## amorphous O₇₁.₄₃Ta₂₈.₅₇, S atom occupying a Ta site (STa)
HSE06 results
remark: this method missed its lab check; a learned potential made the glass; often inside a band
standard deviation over sites of the vertical level above valence band (charge 0 to +1): 0.40 eV

## amorphous TiO2, Co on Ti's site
HSE06 results
remark: this method missed its lab check; a learned potential made the glass
standard deviation over sites of the vertical level above valence band (charge -1 to 0): 0.30 eV
standard deviation over sites of the vertical level above valence band (charge -1 to -2): 0.24 eV
standard deviation over sites of the vertical level above valence band (charge -2 to -1): 0.34 eV

## amorphous InGaZnO4, Sb on In's site
HSE06 results
remark: this method missed its lab check; a learned potential made the glass; often inside a band
standard deviation over sites of the vertical level above valence band (charge +1 to 0): 0.21 eV

## amorphous TeO2, Cl on O's site
HSE06 results
remark: this method missed its lab check; a learned potential made the glass
standard deviation over sites of the vertical level above valence band (charge 0 to +1): 0.40 eV
standard deviation over sites of the vertical level above valence band (charge 0 to -1): 0.44 eV

## amorphous ZrSiO4, Hf on Zr's site
HSE06 results
remark: this method missed its lab check; a learned potential made the glass
standard deviation over sites of the vertical level above valence band (charge +1 to 0): 0.25 eV

## amorphous Al₁₈.₁₈O₆₃.₆₄Zr₁₈.₁₈, Co atom occupying an Al site (CoAl)
HSE06 results
remark: this method missed its lab check; a learned potential made the glass
standard deviation over sites of the vertical level above valence band (charge +1 to 0): 0.29 eV
standard deviation over sites of the vertical level above valence band (charge 0 to -1): 0.66 eV
standard deviation over sites of the vertical level above valence band (charge -1 to 0): 0.24 eV
standard deviation over sites of the vertical level above valence band (charge -2 to -1): 0.29 eV

## amorphous LaAlO3, Zr on La's site
HSE06 results
remark: this method missed its lab check; a learned potential made the glass; only 2 of 6 sites gave a value
standard deviation over sites of the vertical level above valence band (charge +1 to 0): 0.16 eV

## amorphous N₁₈.₁₈O₄₅.₄₅Si₃₆.₃₆, Os atom occupying a Si site (OsSi)
HSE06 results
remark: this method missed its lab check in oxides; a learned potential made the glass; HSE06 spreads holes too much in silica
standard deviation over sites of the vertical level above valence band (charge +2 to +1): 0.48 eV
standard deviation over sites of the vertical level above valence band (charge +1 to 0): 0.37 eV
standard deviation over sites of the vertical level above valence band (charge 0 to +1): 0.34 eV
standard deviation over sites of the vertical level above valence band (charge 0 to -1): 0.62 eV
standard deviation over sites of the vertical level above valence band (charge -1 to 0): 0.32 eV
standard deviation over sites of the vertical level above valence band (charge -2 to -1): 0.81 eV